SrVHTeO6 (P21/c) by r2SCAN meta-GGA -> rms atomic displacement of strontium per Cartesian direction at 298 K 0.102 Å, rms atomic displacement of vanadium per Cartesian direction at 298 K 0.092 Å, rms atomic displacement of hydrogen per Cartesian direction at 298 K 0.165 Å, rms atomic displacement of tellurium per Cartesian direction at 298 K 0.098 Å, rms atomic displacement of oxygen per Cartesian direction at 298 K 0.123 Å
KAl2Br7 (P2_1/c) by r2SCAN+rVV10 -> rms atomic displacement of potassium per Cartesian direction at 298 K 0.238 Å, rms atomic displacement of aluminum per Cartesian direction at 298 K 0.173 Å, rms atomic displacement of bromine per Cartesian direction at 298 K 0.212 Å
BiCO3 (R-3m) by r2SCAN+rVV10 -> rms atomic displacement of bismuth per Cartesian direction at 298 K 0.105 Å, rms atomic displacement of carbon per Cartesian direction at 298 K 0.103 Å, rms atomic displacement of oxygen per Cartesian direction at 298 K 0.124 Å
stannite Cu2ZnGeSe4 by r2SCAN meta-GGA -> rms atomic displacement of copper per Cartesian direction at 298 K 0.127 Å, rms atomic displacement of zinc per Cartesian direction at 298 K 0.115 Å, rms atomic displacement of germanium per Cartesian direction at 298 K 0.091 Å, rms atomic displacement of selenium per Cartesian direction at 298 K 0.097 Å
Pb2Ge(SeO3)4 (P2_1/c) by r2SCAN meta-GGA -> rms atomic displacement of lead per Cartesian direction at 298 K 0.107 Å, rms atomic displacement of germanium per Cartesian direction at 298 K 0.080 Å, rms atomic displacement of selenium per Cartesian direction at 298 K 0.091 Å, rms atomic displacement of oxygen per Cartesian direction at 298 K 0.111 Å
Al3O3(PO4) (R3m) by r2SCAN meta-GGA -> rms atomic displacement of aluminum per Cartesian direction at 298 K 0.060 Å, rms atomic displacement of phosphorus per Cartesian direction at 298 K 0.058 Å, rms atomic displacement of oxygen per Cartesian direction at 298 K 0.079 Å
TlIO3 (R3m) by r2SCAN meta-GGA -> rms atomic displacement of thallium per Cartesian direction at 298 K 0.177 Å, rms atomic displacement of iodine per Cartesian direction at 298 K 0.108 Å, rms atomic displacement of oxygen per Cartesian direction at 298 K 0.188 Å
Na2SrP4O12 (P4/nbm) by r2SCAN meta-GGA -> rms atomic displacement of sodium per Cartesian direction at 298 K 0.149 Å, rms atomic displacement of strontium per Cartesian direction at 298 K 0.082 Å, rms atomic displacement of phosphorus per Cartesian direction at 298 K 0.077 Å, rms atomic displacement of oxygen per Cartesian direction at 298 K 0.098 Å
OsTe2 (Pa-3) by r2SCAN meta-GGA -> rms atomic displacement of osmium per Cartesian direction at 298 K 0.052 Å, rms atomic displacement of tellurium per Cartesian direction at 298 K 0.057 Å
Ba2SrCaO4 (P2/m) by r2SCAN meta-GGA -> rms atomic displacement of barium per Cartesian direction at 298 K 0.090 Å, rms atomic displacement of strontium per Cartesian direction at 298 K 0.081 Å, rms atomic displacement of calcium per Cartesian direction at 298 K 0.100 Å, rms atomic displacement of oxygen per Cartesian direction at 298 K 0.104 Å
beta1-K2ThF6 by r2SCAN meta-GGA -> rms atomic displacement of potassium per Cartesian direction at 298 K 0.128 Å, rms atomic displacement of thorium per Cartesian direction at 298 K 0.084 Å, rms atomic displacement of fluorine per Cartesian direction at 298 K 0.119 Å
Cu2BS3 (Cc) by r2SCAN meta-GGA -> rms atomic displacement of copper per Cartesian direction at 298 K 0.098 Å, rms atomic displacement of boron per Cartesian direction at 298 K 0.083 Å, rms atomic displacement of sulfur per Cartesian direction at 298 K 0.079 Å
Mn4GeSe8 (F-43m) by r2SCAN meta-GGA -> rms atomic displacement of manganese per Cartesian direction at 298 K 0.113 Å, rms atomic displacement of germanium per Cartesian direction at 298 K 0.102 Å, rms atomic displacement of selenium per Cartesian direction at 298 K 0.118 Å
spinel MnRh2O4 by r2SCAN+U -> rms atomic displacement of manganese per Cartesian direction at 298 K 0.077 Å, rms atomic displacement of rhodium per Cartesian direction at 298 K 0.057 Å, rms atomic displacement of oxygen per Cartesian direction at 298 K 0.072 Å
BaHf2O5 (C2/m) by r2SCAN meta-GGA -> rms atomic displacement of barium per Cartesian direction at 298 K 0.104 Å, rms atomic displacement of hafnium per Cartesian direction at 298 K 0.063 Å, rms atomic displacement of oxygen per Cartesian direction at 298 K 0.093 Å
GaCrSbO6 (P4_2nm) by r2SCAN+U -> rms atomic displacement of gallium per Cartesian direction at 298 K 0.060 Å, rms atomic displacement of chromium per Cartesian direction at 298 K 0.053 Å, rms atomic displacement of antimony per Cartesian direction at 298 K 0.051 Å, rms atomic displacement of oxygen per Cartesian direction at 298 K 0.069 Å
LiBaMnO3 (Cmcm) by r2SCAN+U -> rms atomic displacement of lithium per Cartesian direction at 298 K 0.114 Å, rms atomic displacement of barium per Cartesian direction at 298 K 0.096 Å, rms atomic displacement of manganese per Cartesian direction at 298 K 0.070 Å, rms atomic displacement of oxygen per Cartesian direction at 298 K 0.102 Å
YAu2Si2 (I4/mmm) by r2SCAN meta-GGA -> rms atomic displacement of yttrium per Cartesian direction at 298 K 0.090 Å, rms atomic displacement of gold per Cartesian direction at 298 K 0.102 Å, rms atomic displacement of silicon per Cartesian direction at 298 K 0.086 Å
ZrSiS (P4/nmm) by r2SCAN meta-GGA -> rms atomic displacement of zirconium per Cartesian direction at 298 K 0.058 Å, rms atomic displacement of silicon per Cartesian direction at 298 K 0.066 Å, rms atomic displacement of sulfur per Cartesian direction at 298 K 0.067 Å
CuAu-I-type MnPd by r2SCAN meta-GGA -> rms atomic displacement of manganese per Cartesian direction at 298 K 0.075 Å, rms atomic displacement of palladium per Cartesian direction at 298 K 0.071 Å
BaNiP2O7 (P-1) by r2SCAN+U -> rms atomic displacement of barium per Cartesian direction at 298 K 0.091 Å, rms atomic displacement of nickel per Cartesian direction at 298 K 0.085 Å, rms atomic displacement of phosphorus per Cartesian direction at 298 K 0.078 Å, rms atomic displacement of oxygen per Cartesian direction at 298 K 0.100 Å
CaO3 (Aea2) by r2SCAN meta-GGA -> rms atomic displacement of calcium per Cartesian direction at 298 K 0.099 Å, rms atomic displacement of oxygen per Cartesian direction at 298 K 0.112 Å
olivine MnFeSiO4 by r2SCAN+U -> rms atomic displacement of manganese per Cartesian direction at 298 K 0.091 Å, rms atomic displacement of iron per Cartesian direction at 298 K 0.077 Å, rms atomic displacement of silicon per Cartesian direction at 298 K 0.066 Å, rms atomic displacement of oxygen per Cartesian direction at 298 K 0.083 Å
Cu2SiS3 (Cmc2_1) by r2SCAN meta-GGA -> rms atomic displacement of copper per Cartesian direction at 298 K 0.117 Å, rms atomic displacement of silicon per Cartesian direction at 298 K 0.081 Å, rms atomic displacement of sulfur per Cartesian direction at 298 K 0.087 Å